{"compound": "PdTaBO6", "space_group": "#14", "method": "DFT-r2SCAN", "ΔEf [eV per atom]": -2.0}
{"compound": "Tb2Fe3Si5", "space_group": "#128", "method": "DFT-r2SCAN", "average QTAIM charge of Tb [e]": 1.48, "average QTAIM charge of Fe [e]": -0.39, "average QTAIM charge of Si [e]": -0.36}
{"compound": "HfSe2S", "space_group": "#11", "system": "(0 0 1)-oriented surface", "method": "r2SCAN+rVV10", "specific surface energy [J/m2]": 0.2}
{"compound": "sodium peroxide (NaO)", "space_group": "#194", "method": "DFT-PBEsol", "ΔEf [eV per atom]": -1.1, "measured": "Na2O2 (hexagonal, P-62m): formation enthalpy -513.2 kJ/mol (298 K)"}